crystal; space group; system; functional; result
Ti3Te2; No. 139; -; r²SCAN+rVV10; "free-carrier plasma energy without interband screening 1.97 eV; lowest bare plasma energy over all polarisations 0.93 eV; energy of the lowest plasmon mode 18.37 eV; opaque-surface solar absorptance α_sol 54 %; VLT (10 nm film) 31 %; energy width ΔE of the hyperbolic window 0.00 eV"
Ti3NbC2N2; R3m; -; vdW-DF-cx; density of states within about 0.2 eV of the Fermi energy 0.369 states/eV per atom
Ba2PdCmO6; No. 225; -; r2SCAN; "Ba 5d contribution to N(EF) in states per eV per Ba atom 0.009; Pd 4d contribution to N(EF) in states per eV per Pd atom 0.25; Cm-6d N(EF) in states per eV per Cm atom 0.014; Cm-5f N(EF) in states per eV per Cm atom 1.11; O 2p contribution to N(EF) in states per eV per O atom 0.20"
SbAs3Se6; No. 11; +0.8% uniaxial deformation along [100]; MN15; calculated band gap 2.34 eV
Ag4YCa; No. 65; -; r2SCAN; ΔEf -0.26 eV/atom
Zr3LaBa4O12; No. 229; -; r2SCAN; bulk elastic modulus 130 GPa
double perovskite IrCuSr2O6; -; -; r²SCAN+U; "number of electrons in occupied 3d states per Cu atom 9.2; DOS-weighted average of E − E_VBM over occupied Cu 3d states -3.91 eV; number of electrons in occupied 5d states per Ir atom 6.0; DOS-weighted average of E − E_VBM over occupied Ir 5d states -5.15 eV; number of electrons in occupied 2p states per O atom 5.1; DOS-weighted average of E − E_VBM over occupied O 2p states -2.94 eV"
Ni2SiO4; Fd-3m; -; r²SCAN+U; "Bader volume averaged over Ni sites 8.2 Å³; Bader volume averaged over Si sites 2.9 Å³; Bader volume averaged over O sites 11.5 Å³"